Simulation summary

- cubic intermetallic GdCu4In in F-43m, #216, (111) slab, top layer 3 Cu, then In: r2SCAN vacuum work function 4.25 eV
- tetragonal intermetallic Hf3Zn2 in P4/mmm, #123, (101) slab, 12.7-Å-thick slab: WC vacuum work function 3.48 eV
- orthorhombic intermetallic Pd4Ag3Hg in Pmmm, #47, (211) slab: r2SCAN vacuum work function 4.80 eV
- tetragonal intermetallic YAu2 in I4/mmm, #139, (001) slab, top layer Au, then Y: r2SCAN vacuum work function 4.66 eV
- orthorhombic ScZr2Ni4Si4 (scandium zirconium nickel silicide) in Immm, #71, (121) slab, top layer Ni, then Si: r2SCAN vacuum work function 4.29 eV
- intermetallic Ca2Mg4Zn, thin (0001)-oriented layer, about 15 Å thick, orientation given in the ordered crystal's axes, with lithium in place of the outermost magnesium: HSE06 vacuum work function 3.44 eV
- zeta phase FeZn13, (001) slab, top layer a half layer of Zn, then 2 Zn: r2SCAN vacuum work function 4.36 eV
- orthorhombic intermetallic SrPtAuAl5 in Imm2, #44, (011) slab, top layer Sr, then Al and Pt: r2SCAN vacuum work function 2.35 eV